{"compound": "beta1-potassium hexafluorouranate(IV)", "method": "HISS", "volume of the conventional unit cell [Å³]": 139.5, "number of atoms in the cell": 9}
{"compound": "hexagonal Zr3In2N2 (zirconium indium nitride)", "space_group": "P6_3/mmc", "method": "r²SCAN", "volume of the conventional unit cell [Å³]": 237.0, "number of formula units Z": 2}
{"compound": "SrTlB2O6", "space_group": "R-3", "method": "r²SCAN", "volume of the conventional unit cell (hexagonal axes, Z = 3) [Å³]": 391.1}
{"compound": "monoclinic AgBi2Te4 (silver bismuth telluride)", "space_group": "Cm", "method": "r²SCAN+rVV10", "volume of the conventional unit cell [Å³]": 3091, "number of atoms in the cell": 98}
{"compound": "rhombohedral moly disulfide", "space_group": "R-3m", "method": "r²SCAN+rVV10", "volume of the conventional unit cell (hexagonal axes) [Å³]": 160.9, "number of atoms in the cell": 9}
{"compound": "trigonal Al2NP", "space_group": "P3m1", "method": "MACE-MPA-0 (machine-learned potential)", "volume of the conventional unit cell [Å³]": 60.79, "number of formula units Z": 1, "volume per atom [Å³]": 15.20}
{"compound": "AlB2-type TaB2", "space_group": "P6/mmm", "method": "PET-OMat-S (machine-learned potential)", "volume of the conventional unit cell (3 atoms) [Å³]": 27.66}
{"compound": "orthorhombic intermetallic TiIn", "space_group": "Pnma", "method": "GGA-PBEsol", "volume of the conventional unit cell (Z = 4) [Å³]": 149.6, "volume per atom [Å³]": 18.70}
{"compound": "Na4NiSeO6", "space_group": "C2", "method": "r²SCAN+U", "volume of the conventional unit cell [Å³]": 256.1, "number of atoms in the cell": 24, "volume per atom [Å³]": 10.67}
{"compound": "tetragonal intermetallic Nb3Mo7", "space_group": "P4/mmm", "method": "r²SCAN", "volume of the conventional unit cell (Z = 1) [Å³]": 162.9}
{"compound": "tetragonal Ni9Zn2Ge (nickel zinc germanide)", "space_group": "P4/mmm", "method": "r²SCAN", "volume of the conventional unit cell (Z = 1) [Å³]": 132.4, "volume per atom [Å³]": 11.03}
{"compound": "KTaTe2", "space_group": "P-6m2", "method": "HSE06+D3", "volume of the conventional unit cell [Å³]": 103.0, "number of formula units Z": 1}
{"compound": "MoC2", "space_group": "P63/mmc", "method": "r²SCAN+D4", "volume of the conventional unit cell [Å³]": 56.94, "number of formula units Z": 2, "volume per atom [Å³]": 9.490}
{"compound": "monoclinic LiBePdBr5 (lithium beryllium palladium bromide)", "space_group": "P2_1/m", "method": "r²SCAN+rVV10", "volume of the conventional unit cell [Å³]": 401.1, "number of atoms in the cell": 16}
{"compound": "monoclinic Cd3Hg2Se2Te3", "space_group": "Cm", "method": "PET-OMAD-S (machine-learned potential)", "volume of the conventional unit cell (20 atoms) [Å³]": 638.5}
{"compound": "cubic Fe6CuInN2 (iron copper indium nitride)", "space_group": "Fm-3m", "method": "r²SCAN", "volume of the conventional unit cell (Z = 4) [Å³]": 453.2}